Simulation summary

HSE06 predicts that Ra3SrZn2W2O12 (space group R3m) has a calculated band gap of 4.47 eV.
r²SCAN gives a pair made of fluorine at an interstitial site and fluorine at an interstitial site in IGZO (space group No. 10) (ordered alloy phase) a transition level above valence band (0/-2) of 0.93 eV.
r²SCAN+rVV10 predicts that zirconium monochloride (space group No. 166) has an energy of formation of -1.59 eV/atom. Measurements on it find a formation enthalpy of -63 kcal/mol (single crystal, 298.15 K).
r²SCAN gives Sc3OS (space group No. 63) a unscreened plasma energy of free electrons of 2.87 eV, a least unscreened plasma energy over polarisations of 2.39 eV, a lowest plasmon of 16.55 eV, a plasmonic quality −ε1/ε2 at 633 nm of 0.06, a sunlight absorbed by an opaque piece of 50 % and a daylight through a 10 nm film of 40 %.
r²SCAN predicts that barium zinc fluoride (space group No. 36) has a cohesive energy of 4.58 eV per atom.
rMS-RPBEl gives NiPdAgIn (space group No. 47) an energy of formation of -0.17 eV/atom.
r²SCAN gives Ac2UO6 (space group No. 71) an electron density of states mass of 14 m_e, an effective density of conduction states at 300 K of 1.4e+21 per cm³, a distance to the next conduction band of 0.41 eV, a hole mass of 2.4 m_e, a hole density of states mass of 8.2 m_e and an effective density of valence states at 300 K of 5.9e+20 per cm³.
r²SCAN+U+rVV10 gives titanium(III) oxychloride (space group No. 59) (at T = 600 K) a median speed (heat carriers along the best direction) of 3.3 km/s and a median lifetime (heat carriers along the best direction) of 1.5 ps.
r²SCAN predicts that La8Co3Rh2 (space group No. 12) has an electrons per atom (filled shells, Rh 4d) of 8.3 and a band centre from the Fermi level (filled shells, Rh 4d) of -2.73 eV.
G0W0 with spin-orbit coupling predicts that Cd3SeS2 (space group No. 36) has a calculated band gap of 2.17 eV.
HSE06 predicts that K3LiNp2Se6 (space group No. 12) has a calculated band gap of 2.29 eV.
r²SCAN with spin–orbit coupling predicts that Hf2TlC MAX phase (remark: The undoped crystal's own electrons and holes change the coefficient by 10 μV/K or more up to 10²¹ per cm³ at 300 K, up to 10²¹ at 600 K and up to 10²¹ at 900 K, and the second set's often at heavier doping and lower temperature too. Those values hang on the overlap, and on giving electrons and holes the same relaxation time. r2SCAN can close a real gap. HSE06 gives these bands no gap) has a undoped carriers of each sign (300 K) of 8.1e+21 per cm³, a undoped carriers of each sign (600 K) of 8.1e+21 per cm³ and a undoped carriers of each sign (900 K) of 8.1e+21 per cm³.
r²SCAN with HSE06 band edges gives K on Ba's site in Ba2GaNbO6 (space group Fm-3m) a transition level above valence band (0/-1) of 0.51 eV and a transition level below conduction band (0/-1) of 4.30 eV.
r²SCAN+rVV10 predicts that BaLaAgS3 (space group No. 62) has an energy above hull of 13 meV/atom, a cohesive energy of 5.08 eV/atom and a density of 5.33 g/cm³.
r²SCAN+rVV10 gives VSbSe3 (space group Pnma) an elastic constant (C11) of 50.3 GPa, an elastic constant (C12) of 27.5 GPa, an elastic constant (C13) of 21.5 GPa, an elastic constant (C22) of 109 GPa, an elastic constant (C23) of 20.5 GPa and an elastic constant (C33) of 43.5 GPa.
r²SCAN gives CaGd2O4 (space group No. 62) a Curie Weiss temperature of -20 K.